{"formula": "ScNi2Si2", "sg": "I4/mmm", "xc": "PBEsol", "formation energy [eV/atom]": -0.86}
{"formula": "SrCa2Zn2Ga2", "sg": "#166", "xc": "PBEsol", "elastic constant C33 [GPa]": 33.32, "elastic constant C44 [GPa]": 27.65, "Poisson's ratio (Hill average)": 0.199, "longitudinal speed of sound in a polycrystal [km/s]": 4.077, "transverse speed of sound in a polycrystal [km/s]": 2.499, "elastic Debye temperature [K]": 281.6}
{"formula": "Y6MnSn2S14", "sg": "#143", "xc": "r²SCAN", "energy above hull [meV/atom]": 29, "cohesive energy [eV/atom]": 5.06, "density [g/cm³]": 4.17, "formation energy with spin-orbit coupling [eV/atom]": -1.766}
{"formula": "BaCu2O2", "sg": "#141", "case": "Mg at the Cu position, in the growth that favours it most", "xc": "r2SCAN with HSE06 band edges", "formation energy with Fermi level at valence band top (charge 0) [eV]": 3.68, "formation energy with Fermi level at valence band top (charge -1) [eV]": 6.35}
{"formula": "CeYAc2O6", "sg": "#14", "xc": "r2SCAN+U", "energy above hull [meV/atom]": 25, "density [g/cm³]": 7.68}
{"formula": "Gd2ZrO5", "sg": "#63", "case": "(110) slab", "xc": "HSE06, as a correction to r2SCAN", "remark": "about 0.5 eV less on a face of like energy", "surface electron affinity by HSE06 [eV]": 1.13, "surface ionisation energy by HSE06 [eV]": 6.61}
{"formula": "FeTi2Si2", "sg": "#71", "case": "+1.5% shear strain between [001] and [010]", "xc": "HSE06", "density of states within about 0.2 eV of the Fermi level [states/eV per atom]": 0.496, "energy relative to the unstrained cell [meV/atom]": 1.159, "shear stress [GPa]": 1.840}
{"formula": "C2H6Zn", "sg": "#14", "xc": "r2SCAN+rVV10", "hole mass (at 5° from a) [m_e]": 1.5, "hole mass (along b) [m_e]": 1.8, "hole mass (at 5° from the normal to the ab plane) [m_e]": 4.7}
{"formula": "CoAu3Ta4", "sg": "#164", "xc": "PET-OMat-S (machine-learned potential)", "lowest optical phonon at the zone centre (negative if imaginary) [cm⁻¹]": 40.17}
{"formula": "Ba4CaCu2O6(CO3)", "sg": "#38", "xc": "r²SCAN", "largest longitudinal e [C/m²]": 0.17, "largest longitudinal d [pC/N]": 0.8, "largest shear d [pC/N]": 0.2, "size of hydrostatic d [pC/N]": 2.0, "largest longitudinal g [mV m/N]": 5.6, "largest thickness coupling k2 [%]": 0.1}
{"formula": "HfWS2Te2", "sg": "P3m1", "xc": "rVV10", "lowest optical phonon at the zone centre (negative if imaginary) [cm⁻¹]": 15.94}
{"formula": "NiCu", "sg": "Amm2", "xc": "HSE06", "magnetic moment [μB/atom]": 0.45}
{"formula": "MgNi2Ga2", "sg": "#164", "xc": "r²SCAN", "interband ε2 (0.5 eV)": 24, "interband ε2 (0.75 eV)": 25, "interband ε2 (1 eV)": 17, "interband ε2 (1.25 eV)": 13, "interband ε2 (1.5 eV)": 13, "interband ε2 (2 eV)": 8.6}
{"formula": "MnPd6Ag5", "sg": "#65", "xc": "r²SCAN", "magnetic moment [μB/atom]": 0.00}
{"formula": "Sr2CaBiN", "sg": "#123", "xc": "r2SCAN+rVV10", "rms displacement at 298 K (N, c) [Å]": 0.089, "rms displacement at 298 K (N, perpendicular to c) [Å]": 0.085}
{"formula": "BaMgCoF6", "sg": "#15", "xc": "r2SCAN+U and HSE06", "electronic permittivity": 2.07, "ionic permittivity": 5.15, "refractive index": 1.44, "birefringence": 0.001, "reflectance below the gap": 0.032, "electronic polarisability [Å³ per formula unit]": 8.63}